* CaScP (space group P4/nmm): PET-MAD-S 1.6 (machine-learned potential) cell volume (6 atoms) 130.8 Å³
* In5Te3 (space group Cmcm, orthorhombic): r²SCAN+rVV10 unit cell volume (Z = 4) 946.6 Å³
* Mg4BaGe3 (space group P4/mmm, tetragonal): r²SCAN cell volume V (Z = 1) 187.4 Å³
* AlB2-type MoB2: r²SCAN cell volume V 26.21 Å³, number of atoms in the cell 3
* ZrNi3Be2 (space group Cmmm): LDA unit cell volume 132.7 Å³, number of formula units Z 2
* MgHg2CdTe4 (space group I-4, tetragonal): MACE-MPA-0 (machine-learned potential) volume of the conventional unit cell 582.0 Å³, number of formula units Z 2, volume per atom 36.37 Å³
* Hg4SnSe2Te3 (space group R3m, rhombohedral): PET-OMAD-S (machine-learned potential) cell volume V (hexagonal axes) 776.2 Å³, number of atoms in the cell 30
* AlAuScLi (space group F-43m, cubic): GGA-PBEsol unit cell volume 257.6 Å³, number of atoms in the cell 16
* Ag2Gd (space group I4/mmm, tetragonal): r²SCAN volume of the conventional unit cell 130.5 Å³, number of atoms in the cell 6, volume per atom 21.75 Å³
* MgSiP2 (space group Pna21, orthorhombic): PET-MAD-S 1.6 (machine-learned potential) unit-cell volume (16 atoms) 337.3 Å³, volume per atom 21.08 Å³
* NiPdIn2 (space group P4/mmm, tetragonal): SCAN+rVV10 conventional cell volume 64.21 Å³, number of formula units Z 1
* ScCaSe2 (space group P4/mmm, tetragonal): r²SCAN volume of the conventional unit cell 91.51 Å³, number of formula units Z 1